{"compound": "Sc-W-Ru compound Sc5WRu6", "space_group": "Cmmm", "method": "Meep, on r2SCAN", "dense-line contrast of the mask [%]": 90.8, "mask-induced best-focus difference between two pitches [nm]": 12.9}